Calculated properties

- C13H22N2O2 in P-1: r2SCAN with spin–orbit coupling valence spin splitting 0.00 meV, valence spin splitting coefficient α 0.00 eV Å, conduction spin splitting 0.00 meV, conduction spin splitting coefficient α 0.00 eV Å
- Pb2Br3F in C2/m: r2SCAN+rVV10 field gradient Vzz (F) -0.64 ×10²¹ V/m², field gradient's asymmetry (F) 0.76
- CaAu10In in Pmmm: r²SCAN formation energy -0.22 eV/atom
- KVP2S7 in C2: r²SCAN net magnetic moment 0.00 μB/atom
- a-Ge49Se51 (at.%): r2SCAN+rVV10 (remark: a learned potential made the glass; this method failed its lab check; its conductivities tend to be low) Allen-Feldman thermal conductivity (100 K) 0.178 W/(m K), Allen-Feldman thermal conductivity (150 K) 0.191 W/(m K), Allen-Feldman thermal conductivity (200 K) 0.197 W/(m K), Allen-Feldman thermal conductivity (250 K) 0.200 W/(m K), Allen-Feldman thermal conductivity (400 K) 0.203 W/(m K), Allen-Feldman thermal conductivity (500 K) 0.204 W/(m K)
- CaAg2Se4 in I4_1/a: LDA (remark: doubtful: the average over energy may be far from the value at the Fermi level itself, and can even change the other way) density of states within about 0.4 eV of the Fermi level 0.318 states/eV per atom
- Sc2RuGa in P4/mmm, at 1.5 GPa: GGA-PBEsol lowest optical phonon at the zone centre (negative if imaginary) 134.9 cm⁻¹
- La3TiSb5 in P6_3/mcm: r2SCAN+rVV10 (remark: without LO-TO splitting) highest zone-center phonon frequency 224 cm-1
- TaNi2Pt6 in C2/m: r²SCAN shear modulus 91.9 GPa, Young's modulus 246 GPa, Poisson ratio 0.34, density 18.8 g/cm³, hydrostatic bulk modulus 257 GPa, universal anisotropy index 0.58
- Zr5Au4Al in P4/mmm: r²SCAN mean Bader basin volume (Zr) 15.6 Å³, mean Bader basin volume (Au) 23.9 Å³, mean Bader basin volume (Al) 21.0 Å³
- MgIr2Al3 in P4/mmm: GGA-PBEsol lowest optical phonon at the zone centre (negative if imaginary) 68.35 cm⁻¹
- Na2SrSn4 in C2/c: r²SCAN states at the Fermi level per eV per atom of its element (Sr 4d) 0.10, states at the Fermi level per eV per atom of its element (Sn 5s) 0.014, states at the Fermi level per eV per atom of its element (Sn 5p) 0.094
- Ba2TmReO6 in Fm-3m: HSE06 (remark: 4f levels left out) computed least direct gap 1.32 eV
- Ru3Ni2Cu in P4mm, -1.5% biaxial strain in the (001) plane: GGA-PBEsol density of states within about 0.2 eV of the Fermi level 1.200 states/eV per atom, energy relative to the unstrained cell 5.204 meV/atom, mean in-plane stress, positive in tension -4.738 GPa
- CuMnGaSe3 in I-42d: r2SCAN+rVV10 formation energy -0.67 eV/atom
- AgRu2(P2O7)2 in P-1: r²SCAN net magnetic moment 0.14 μB/atom
- CuSbAs2 in I-42d: SevenNet-0 (machine-learned potential) elastic constant C44 1.77 GPa, Poisson's ratio (Hill average) 0.479, longitudinal speed of sound in a polycrystal 3.136 km/s, transverse speed of sound in a polycrystal 0.625 km/s, elastic Debye temperature 72.68 K
- Ag2O in Cmcm: r²SCAN distance to the next valence band 0.25 eV
- Sr4Nb2O9 in P6_3/m, W-on-Nb substitution: r2SCAN with HSE06 band edges unpaired electrons (charge +1) 0.00, unpaired electrons (charge 0) 1, unpaired electrons (charge -1) 0.00
- β-BaCu4S3: r2SCAN shifted to the HSE06 gap refractive index at 589 nm (along a) 3.31, refractive index at 589 nm (along b) 3.10, refractive index at 589 nm (along c) 3.04
- antiperovskite ZnCo3N: PBEsol+DMFT largest lasting moment of a d shell in the paramagnet 0.622 μB, largest instantaneous moment of a d shell 1.512 μB, mass enhancement of the quasiparticles 2.365
- CeScS3 in Cmcm: r²SCAN formation energy -2.33 eV/atom
- CsLuFeS3 in Cmcm: r2SCAN+rVV10 mean Bader basin volume (Cs) 36.1 Å³, mean Bader basin volume (Lu) 13.5 Å³, mean Bader basin volume (Fe) 12.4 Å³, mean Bader basin volume (S) 30.6 Å³
- Pbcn Mo2C(101) on I4/mmm Ba2PbO4(112): r2SCAN+rVV10 (remark: this method failed a lab check: work of separation) work of separation 3.49 J/m²